SnAg2TeS2 (space group Cmc2_1) | HSE06 | computed direct gap Eg^dir 1.11 eV | computed Eg^SOC 1.05 eV | computed minimum vertical band gap in the presence of SOC 1.05 eV
Pm-3m RuAl(110) on F-43m AlAs(110) | r2SCAN+rVV10 with HSE06 band edges (remark: this method failed a lab check: a barrier's change between two metals on one substrate) | n-type SBH 0.792 eV | p-type SBH 1.19 eV
AuLaTeS (space group R-3m), n-type carriers | r2SCAN+SOC (remark: The undoped crystal's own electrons and holes change the coefficient by 10 μV/K or more up to 10¹⁹ per cm³ at 300 K, up to 10¹⁹ at 600 K and up to 10¹⁹ at 900 K, and the second set's often at heavier doping and lower temperature too. Those values hang on the gap, and on giving electrons and holes the same relaxation time. r2SCAN can close a real gap) | S (900 K, doping 1e+18 cm⁻³) -34 uV/K | S (900 K, doping 1e+19 cm⁻³) -48 uV/K | S (900 K, doping 1e+20 cm⁻³) -65 uV/K
AgTlSnCl3F3 (space group P1) | DD-r2SCANH | computed band gap 6.14 eV
Sn4InMg3 (space group P4/mmm) | r2SCAN | ρλ product along the least favorable axis 12.6 ×10⁻¹⁶ Ω m²
Rh3DyC (space group Pm-3m), p-type carriers | HSE06 | S (300 K, doping 1e+18 cm⁻³) -6 uV/K | S (300 K, doping 1e+19 cm⁻³) -6 uV/K | S (300 K, doping 1e+20 cm⁻³) -6 uV/K | S (300 K, doping 1e+21 cm⁻³) 17 uV/K
MoHfMnO7 (space group P-3) | r2SCAN+U+rVV10 | volume per atom 12.7 Å3/atom
CoDyC(100) (space group P4_2/mmc), outermost layer Co2C, subsurface Dy2C and, on the other side, outermost layer Dy2C, subsurface Co2C | r2SCAN | average surface energy of the two slab faces 2.18 J/m2 | half the trace of the mean surface stress tensor (tensile positive) 1.1 N/m
In4N2PAs (space group I-4) | HSE06 | computed Eg^dir 0.381 eV
Mg3HgSe4 (space group Pmn21), interstitial Mg | r2SCAN+rVV10 with HSE06 band edges (remark: further charges may be stable) | zero-phonon line for electron capture in charge state +2 1.32 eV | reorganisation energy λ for electron capture by a centre of charge +2 1.27 eV
Ga2Ag4Y3 (space group C2/m) | r2SCAN | spectral reflectance R(λ) at 450 nm 36 % | spectral reflectance R(λ) at 550 nm 57 % | spectral reflectance R(λ) at 633 nm 62 % | spectral reflectance R(λ) at 650 nm 62 %
Sn3YBa (space group Cmcm) | r2SCAN | unscreened intraband plasma energy 2.65 eV | smallest principal Drude plasma energy ħω_p 1.96 eV | lowest bulk plasmon energy 11.67 eV | total solar absorptance of an opaque surface 52 % | luminous transmittance of a 10 nm thick film 30 % | spectral extent of optical hyperbolicity 0.00 eV
C40 TaSi2 (space group P6_422) | revPBE | magnetic moment per atom 0.00 Bohr magnetons per atom
C24H12Cl4O8S8 (space group C2/m) | r2SCAN+rVV10 | me* at 6° from a 1.4 mₑ | electron effective mass along the b axis 1.6 mₑ | electron effective mass in a direction tilted 6 degrees from the perpendicular to the ab plane 7.1 mₑ
amorphous IZO (In:Zn = 73:27) | r2SCAN+rVV10 (remark: a learned potential made the glass; this method failed its lab check; its conductivities tend to be low) | thermal conductivity (Allen-Feldman, 600 K) 0.879 W m-1 K-1
Sb2O2Se (space group I4/mmm) | HSE06 | computed direct gap Eg^dir 1.54 eV